Calculations on neutral V_Cd in ordered Mg₀.₅Cd₀.₅S (space group No. 160) (under cadmium-rich conditions) with r²SCAN yield a change of net moment of 0.0 μB.
With r²SCAN+U, we obtain for neutral V_Fe in FeTi₂O₂(PO₄)₂ (space group No. 14) (under iron-rich conditions) a change of net moment of -2 μB.
With r²SCAN+U, we obtain for neutral V_Ni in inverse spinel NiAl₂O₄ (space group No. 91) (under nickel-rich conditions) a change of net moment of 2 μB.
With r²SCAN, we obtain for neutral V_Ge in MgCdGe₂P₄ (space group No. 82) (2b lattice site, (x, y, z) = (0, 0, 0.5), Ge-rich chemical potential limit) (remark: ends as P on Ge's site beside a vacancy of P) a change of net moment of 0.0 μB.